When Fe(BF4)F [P4/n] is calculated with PBEsol+U+V, the d-state share of the valence band edge calculated with PBEsol+U+V is 89 %, the average U value from linear response theory is 7.15 eV and the average metal–ligand intersite Hubbard V from linear response is 1.33 eV.